Computed values

normal spinel manganese gallate / DFT-PBE / unit cell volume (56 atoms): 622.0 Å³
GaHfRhRu in F4̄3m, #216 / N12 / unit cell volume: 239.1 Å³ / number of formula units Z: 4 / volume per atom: 14.94 Å³
cubic silver oxide / SevenNet-0 (machine-learned potential) / unit cell volume (Z = 2): 113.2 Å³
C₃NTa₂Zr₂ in R3̄m, #166 / DFT-r2SCAN / unit cell volume (hexagonal axes, Z = 3): 282.7 Å³
B₂SiV₅ in I4/mcm, #140 / MACE-MPA-0 (machine-learned potential) / unit cell volume: 363.6 Å³ / number of formula units Z: 4
Nb4AlC2 in P63/mmc / DFT-PBEsol / unit cell volume: 197.5 Å³ / number of formula units Z: 2
tin dioxide in P6₃mc, #186 / DFT (LDA) / unit cell volume (Z = 2): 74.57 Å³
ZrSe4 in P-3m1 / r2SCAN+rVV10 / unit cell volume (Z = 1): 137.8 Å³